Computed values

LiYS2 (No. 166)
functional: r²SCAN+rVV10
mass density: 3.30 g/cc
energy relative to the most stable decomposition products: -51 meV/atom
cohesive energy per atom: 5.17 eV per atom

HgCd3Se4 (C2/m)
functional: r²SCAN
mass density: 6.40 g/cc
energy relative to the most stable decomposition products: 114 meV/atom
cohesive energy per atom: 2.25 eV per atom

antifluorite dipotassium telluride
functional: GGA-PBEsol
mass density: 2.602 g/cc
mean NN distance: 3.494 Å
lattice constant a: 8.069 Å
avg. NN distance at the K site (4 neighbors): 3.494 Å
observed: density = 2.51 g/cm³ (fluorite, X-ray), a = 8.168 Å (antifluorite)

NaY2CuTe4 (R3m)
functional: r²SCAN+rVV10
mass density: 5.47 g/cc
energy relative to the most stable decomposition products: 21 meV/atom
cohesive energy per atom: 4.30 eV per atom

NaAgF6 (R-3)
functional: r²SCAN
mass density: 3.67 g/cc
energy relative to the most stable decomposition products: -6 meV/atom

NaBiCu2F8 (I422)
functional: r²SCAN
mass density: 5.53 g/cc
energy relative to the most stable decomposition products: -11 meV/atom
cohesive energy per atom: 3.82 eV per atom

PuNi (No. 63)
functional: r²SCAN
mass density: 12.82 g/cc
cohesive energy per atom: 4.15 eV per atom
observed: density = 12.9 g/cm³ (TlI type, X-ray)

Hg3Se2Cl2 (No. 199)
functional: GGA-PBE
mass density: 6.72 g/cc
energy relative to the most stable decomposition products: -56 meV/atom
cohesive energy per atom: 1.70 eV per atom
observed: density = 7.65 g/cm³ (cubic, X-ray density)

thallium bismuth disulfide (TlBiS2) (No. 166)
functional: r²SCAN+rVV10
mass density: 7.41 g/cc
energy relative to the most stable decomposition products: -21 meV/atom
cohesive energy per atom: 3.26 eV per atom

B1 barium monoselenide, -0.5% isotropic strain within the (001) plane
functional: GGA-PBEsol
mass density: 5.138 g/cc
mean NN distance: 3.263 Å
min. Se–1NN distance: 3.263 Å
maximum first-shell bond length around selenium: 3.284 Å
εzz (z normal to the (001) plane): 0.147 %
observed: unstrained BaSe (B1, Fm-3m): density = 5.02 g/cm³

Rb2(NO2)Br (No. 5)
functional: r²SCAN
mass density: 2.95 g/cc
energy relative to the most stable decomposition products: 12 meV/atom
cohesive energy per atom: 3.52 eV per atom

Cs3InH6 (No. 12)
functional: r²SCAN
mass density: 3.94 g/cc
energy relative to the most stable decomposition products: 35 meV/atom
cohesive energy per atom: 2.02 eV per atom